First-principles data

When cubic Au3In (space group Pm-3m) is calculated with SG4, the volume of the unit cell (4 atoms) is 71.41 Å³.
We ran PBEsol on trigonal ordered Ba0.5Ca0.5MgIn (space group P-3m1) and found that its volume of the conventional unit cell (6 atoms) is 180.6 Å³ and its volume per atom is 30.11 Å³.